{"compound": "fluorite-type mercuric fluoride (HgF2)", "method": "r2SCAN", "vibrational entropy at 50 K [J/(mol K)]": 13.8, "vibrational entropy at 100 K [J/(mol K)]": 36.9, "vibrational entropy at 200 K [J/(mol K)]": 74.4, "vibrational entropy at 298 K [J/(mol K)]": 101.1, "vibrational entropy at 600 K [J/(mol K)]": 150.9, "vibrational entropy at 1000 K [J/(mol K)]": 188.7}